First-principles data

| formula | symmetry | method | remark | total spin moment per formula unit [μB] |
|---|---|---|---|---|
| Mg2Ni3P | R-3m, No. 166 | r²SCAN | - | 0.00 |
| GdYAsI2 | P3m1, No. 156 | r²SCAN+rVV10 | - | 0.00 |
| Sr2MnO4 | I4/mmm | DFT-LDA | not the ground state | 2.99 |
| CsRb2CaH5 | Immm | r²SCAN+rVV10 | - | 0.00 |
| tulameenite (FePt2Cu) | - | PW91 | not the ground state | 4.10 |
| RbFeS2 | C2/c, No. 15 | r²SCAN+rVV10 | - | 0.00 |
| Re4Os4Ge13 | C2/c, No. 15 | r²SCAN | - | 0.00 |
| Y2GeSe | R-3m, No. 166 | r²SCAN | - | 0.00 |
| La4AuCl3 | R-3m, No. 166 | r²SCAN+rVV10 | - | 0.00 |
| Ba2RuGe3 | P-62m, No. 189 | r²SCAN+rVV10 | - | 0.00 |
| CaPd2Au3 | Cmmm, No. 65 | r²SCAN | - | 0.00 |
| Fe4Co | R-3m, No. 166 | GGA-PBE | - | 11.8 |
| Sr3PbTe4 | Pm-3m, No. 221 | r²SCAN+rVV10 | - | 0.00 |
| Na3AlO3 | C2/m, No. 12 | r²SCAN | - | 0.00 |
| Ge2SiP4 | I-4 | r²SCAN+rVV10 | - | 0.00 |
| BaFe3O6 | C2/m | r²SCAN+U | - | 0.00 |
| CdBe4Te5 | I-4m2, No. 119 | r²SCAN | - | 0.00 |
| Ni4Ga2AlB2 | P4/mmm | GGA-PBE | - | 0.00 |
| MgNi2Ga2Bi | P-3m1, No. 164 | r²SCAN | - | 0.00 |
| RaLaFe2O5 | Pmma | r²SCAN+U | - | 0.00 |
| MnCoAs | P4/nmm, No. 129 | AM05 | other calculations of this phase find no net moment | 3.10 |
| B2 NiMn | Pm-3m | LAK | - | 4.94 |
| LiCu2I3 | Imm2, No. 44 | r²SCAN+rVV10 | - | 0.00 |
| Cs2NaCl3 | P63/mmc | r²SCAN+rVV10 | - | 0.00 |